Computed values

Compound & Symmetry & Theory & Result \\
\hline
RhIrFeGe & F$\bar{4}$3m & PBEsol & cell volume 213.7 Å³; number of formula units Z 4 \\
Fe$_{2}$Sr$_{2}$O$_{5}$ & Pnma & r²SCAN+U & unit-cell volume (Z = 4) 489.6 Å³ \\
V$_{2}$LiO$_{4}$ & P2/m & r²SCAN+U & unit-cell volume 64.33 Å³; number of atoms in the cell 7 \\
Tl$_{4}$Ca$_{4}$S$_{4}$Br$_{3}$Cl & R3m & rev-vdW-DF2 & unit cell volume (hexagonal axes) 1386 Å³; number of atoms in the cell 48; volume per atom 28.87 Å³ \\
V5Re4 & I4/mmm & r²SCAN & unit cell volume 247.9 Å³; number of atoms in the cell 18 \\
Al$_{2}$GaInSe$_{6}$ & R3 & PBE & cell volume V (hexagonal axes) 682.5 Å³; number of formula units Z 3 \\
La2PbTiO6 & R3 & HSE06 & volume of the conventional unit cell (hexagonal axes, 30 atoms) 467.4 Å³ \\
Rh$_{2}$YB$_{2}$C & Fmmm & PBEsol & unit cell volume (Z = 4) 289.0 Å³ \\
C14 Os$_{2}$Y & - & HSEsol & unit cell volume (Z = 4) 208.2 Å³ \\
Pd4Te3Cl4 & P-1 & HSE06+D3 & cell volume (22 atoms) 515.5 Å³; volume per atom 23.43 Å³ \\
monoclinic BiBaO$_{3}$ & C2/m & PET-OMAD-S (machine-learned potential) & unit cell volume (20 atoms) 328.2 Å³ \\
Y3Au3Bi4 & I-43d & r²SCAN & unit cell volume 1035 Å³; number of atoms in the cell 40 \\